First-principles data

Ta$_2$NbSe$_6$ (space group C2/m); r2SCAN+rVV10; Fermi-level density of states g(E$_F$) in the presence of SOC: 0.42 per eV per atom
Hf$_2$Pt$_9$Sb (space group P4/mmm); r2SCAN meta-GGA; Fermi-level density of states g(E$_F$) in the presence of SOC: 0.30 per eV per atom
Ta5Nb6Rh (space group Cmmm); r2SCAN meta-GGA; Fermi-level density of states g(E$_F$) in the presence of SOC: 1.01 per eV per atom; cohesive energy with SOC: 6.84 eV atom⁻¹
Y10Au3As8O10 (space group I4); r2SCAN meta-GGA; Fermi-level density of states g(E$_F$) in the presence of SOC: 0.05 per eV per atom
Sc$_2$MgAu (space group P4/mmm); r2SCAN meta-GGA; Fermi-level density of states g(E$_F$) in the presence of SOC: 0.76 per eV per atom
Hf2CoPd (space group C2/m); r2SCAN meta-GGA; Fermi-level density of states g(E$_F$) in the presence of SOC: 0.43 per eV per atom
Ta$_3$Fe$_2$Ru (space group P4/mmm); r2SCAN meta-GGA; Fermi-level density of states g(E$_F$) in the presence of SOC: 0.59 per eV per atom; cohesive energy with SOC: 6.51 eV atom⁻¹
Cr$_5$Rh$_6$Sn (space group Immm); r2SCAN meta-GGA; Fermi-level density of states g(E$_F$) in the presence of SOC: 0.83 per eV per atom
HgNp$_2$Cl$_7$ (space group Cmmm); r2SCAN+rVV10; Fermi-level density of states g(E$_F$) in the presence of SOC: 0.96 per eV per atom
Zr$_4$SnSbN$_2$ (space group P-6m2); r2SCAN meta-GGA; Fermi-level density of states g(E$_F$) in the presence of SOC: 0.51 per eV per atom
TaV4W3 (space group Pmmm); r2SCAN meta-GGA; Fermi-level density of states g(E$_F$) in the presence of SOC: 1.03 per eV per atom; cohesive energy with SOC: 6.15 eV atom⁻¹
Hf$_4$V$_2$Al$_3$C$_3$ (space group C2/c); r2SCAN meta-GGA; Fermi-level density of states g(E$_F$) in the presence of SOC: 0.34 per eV per atom; cohesive energy with SOC: 6.26 eV atom⁻¹
YbZr$_4$S$_8$ (space group R-3m); r2SCAN meta-GGA; Fermi-level density of states g(E$_F$) in the presence of SOC: 0.44 per eV per atom
PdAuSb$_4$ (space group P2$_1$/c); r2SCAN meta-GGA; Fermi-level density of states g(E$_F$) in the presence of SOC: 0.46 per eV per atom
TaPt$_3$ (space group Pmmn); r2SCAN meta-GGA; Fermi-level density of states g(E$_F$) in the presence of SOC: 0.49 per eV per atom; cohesive energy with SOC: 6.48 eV atom⁻¹
Pd$_5$IrSe$_{12}$ (space group C2/m); r2SCAN+rVV10; Fermi-level density of states g(E$_F$) in the presence of SOC: 0.22 per eV per atom